{"compound": "W₂Ta₂HfC₅", "space_group": "No. 44", "method": "PET-OMat-S (machine-learned potential)", "unit cell volume [Å³]": 222.7, "number of formula units Z": 2, "volume per atom [Å³]": 11.14}
{"compound": "B20 NiSi", "space_group": "P213", "method": "PBE", "unit cell volume (Z = 4) [Å³]": 92.24}
{"compound": "PdCuO₂", "space_group": "No. 53", "method": "PBE", "unit cell volume (Z = 2) [Å³]": 95.92}
{"compound": "Sn₂InCuBa", "space_group": "No. 44", "method": "GAM", "unit cell volume [Å³]": 287.3, "number of atoms in the cell": 10}
{"compound": "Rb₂GeCl₆", "space_group": "No. 225", "method": "vdW-DF-cx", "unit cell volume (36 atoms) [Å³]": 970.9}
{"compound": "cubic trilithium antimonide", "method": "PET-OMAD-S (machine-learned potential)", "unit cell volume (16 atoms) [Å³]": 272.7}
{"compound": "PdRh₃Y₂Ge₄", "space_group": "No. 115", "method": "r²SCAN", "unit cell volume (Z = 1) [Å³]": 176.8}
{"compound": "La4RhSi", "space_group": "C2/c", "method": "r²SCAN", "unit cell volume (24 atoms) [Å³]": 696.7}
{"compound": "Al₄NAs₃", "space_group": "No. 65", "method": "PBE", "unit cell volume [Å³]": 260.3, "number of atoms in the cell": 16}
{"compound": "NbTi₃As₅", "space_group": "No. 189", "method": "r2SCAN+rVV10", "unit cell volume [Å³]": 157.4, "number of atoms in the cell": 9}
{"compound": "CuBaOF", "space_group": "No. 129", "method": "PBE", "unit cell volume (8 atoms) [Å³]": 128.1, "volume per atom [Å³]": 16.01}
{"compound": "In₂MgLa₄", "space_group": "No. 166", "method": "r²SCAN", "unit cell volume (hexagonal axes) [Å³]": 703.5, "number of atoms in the cell": 21}
{"compound": "Pd₅YSb", "space_group": "No. 123", "method": "PBEsol", "unit cell volume [Å³]": 123.1, "number of formula units Z": 1, "volume per atom [Å³]": 17.58}
{"compound": "Cr₃Tl₂S₆", "space_group": "No. 12", "method": "r²SCAN", "unit cell volume [Å³]": 468.8, "number of formula units Z": 2}
{"compound": "NH₄H₂PO₂", "space_group": "No. 67", "method": "PBE", "unit cell volume (Z = 4) [Å³]": 394.8}
{"compound": "CdNi2Si", "space_group": "P63/mmc", "method": "SevenNet-l3i5 (machine-learned potential)", "unit cell volume (Z = 2) [Å³]": 112.0, "volume per atom [Å³]": 14.00}